Simulation summary

At the HSE06 level, the (001) surface of Ga2SbAs (I-42d) (ending in half a plane of Ga over SbAs, from the bulk band edges) shows a conduction band minimum below the vacuum level of 3.64 eV.
According to HSE06, the (100) facet of In2IrO6 (P42/mnm) (top layer O, then 2 O, from the bulk band edges) has a conduction band minimum below the vacuum level of 7.45 eV.
At the HSE06 level, the (100) facet of VIrGe (F-43m) (top layer VGe, then Ir, from the bulk band edges) shows a conduction band minimum below the vacuum level of 3.60 eV.
According to r2SCAN, the (001) facet of ordered Ge0.3125Si0.6875 (P1) (top layer half a layer of Ge, then Si, Ge and Ge, from the bulk band edges) has a conduction band minimum below the vacuum level of 4.19 eV.
According to HSE06, the (110) facet of ordered Mg0.75Cd0.25S (P-43m) (top layer Mg2S2, then MgCdS2, from the bulk band edges) has a conduction band minimum below the vacuum level of 3.26 eV.
At the r2SCAN-L level, a 2D form of ordered WS1.5Te0.5 (C2/m) (1L) (remark: doubtful) shows a conduction band minimum below the vacuum level of 4.23 eV.
At the r2SCAN level, the (100) facet of Sr2Cu3O5 (Cmmm) (top layer Sr2Cu3O5, then Sr2Cu3O5, from the bulk band edges) shows a conduction band minimum below the vacuum level of 3.81 eV.
According to r2SCAN, the (010) facet of CsSbF4 (Pbam) (top layer 2 F, then half a layer of Sb and 2 F, from the bulk band edges) has a conduction band minimum below the vacuum level of 2.15 eV.